First-principles data

With r2SCAN, we obtain for Ge vacancy in alpha-quartz GeO2 in P3121 (remark: v_Ge can rearrange into a lower defect) a metastable (0/-) acceptor level above the valence band of 2.69 eV, a metastable (-/2-) double acceptor level above the valence band of 2.38 eV and a metastable (2-/3-) triple acceptor level above the valence band of 3.89 eV.
Calculations on a Se-site vacancy adjacent to an interstitial H atom (V_Se–H_i) in sphalerite zinc selenide with HSE06 yield a metastable (0/-) acceptor level above the valence band of 1.56 eV and a metastable (0/-) acceptor level below the conduction band of 0.85 eV.